Computed values

rhombohedral As₃KZn₄ [R-3m, #166] by HSE06 => theoretical Eg 0.68 eV
tetragonal ILa₃O₄ [P4/mmm, #123] by HSE06 => theoretical Eg 3.97 eV
α-KHF2 [I4/mcm] by HSE06@PBE => theoretical Eg 9.41 eV
B2 OsTi [Pm-3m, #221] by PBEsol+SOC => theoretical Eg 0.00 eV; vs measured: band gap 0 eV (B2, a metal, no gap)
Li4Be3Ge2O9 [P63cm] by r²SCANh => theoretical Eg 7.15 eV
BaSrRh4Ge4 [C2/m], (010) surface, 8.4 Å film by PBEsol => theoretical Eg 0.00 eV
(11-20)-oriented rhombohedral Al₂AsBi surface [R3m, #160], 6.3 Å thick film by LDA => theoretical Eg 0.00 eV
Pb2SnSe2Te [I4/mmm] by PBEsol => theoretical Eg 0.00 eV
monoclinic O₂Sn [Cc, #9] by HSE06@PBE => theoretical Eg 3.88 eV; vs measured: O2Sn (phase not stated): band gap 3.5 eV (approximate value, undoped n-type)
tetragonal AlBN₂ [P-4m2, #115], -1% (110) biaxial strain by HSE06@PBE => theoretical Eg 4.36 eV
tetragonal LiORb [P4/nmm, #129] by HSE06 => theoretical Eg 3.30 eV
trigonal LiLuTe₂ [P-3m1, #164] by HSE06 => theoretical Eg 1.63 eV
monoclinic La₂LiO₆V [P2₁/c, #14] by HSE06 => theoretical Eg 3.27 eV
trigonal ordered MoSe₀.₅Te₁.₅ [P3m1, #156], uniaxial strain ∥ [0001]: -2% by r²SCAN => theoretical Eg 0.49 eV
KNa2AlF6 [Fm-3m] by HSE06 => theoretical Eg 7.49 eV
InGa2AlAs4 [P-4m2], on the lattice of InGa2AlP4 by GW (G0W0 from PBE) => theoretical Eg 1.51 eV